{"compound": "glassy Te0.49Ge0.37Sb0.14", "method": "r2SCAN+rVV10", "remark": "a learned potential made the glass; its conductivities tend to be high", "k_min(300 K) in the Cahill-Pohl model [W/(m K)]": 0.29, "κ_min (Cahill-Pohl, high-T limit) [W/(m K)]": 0.29, "vL [km/s]": 2.50, "transverse sound speed cT [km/s]": 1.35}
{"compound": "SnGe4Se5", "space_group": "Pnma", "method": "r2SCAN+rVV10 with the gap of HSE06, with independent particles", "optical constant k of the film at 365 nm": 1.99, "film refractive index at 365 nm": 3.97}
{"compound": "intermetallic Y6Rh2Sn", "space_group": "#71", "method": "r2SCAN", "volume per atom [Å3/atom]": 26.4}
{"compound": "intermetallic MnPd6In5", "space_group": "#65", "method": "r2SCAN", "minimum palladium–indium bond distance d_min [Å]": 2.76, "minimum manganese–palladium bond distance d_min [Å]": 2.78}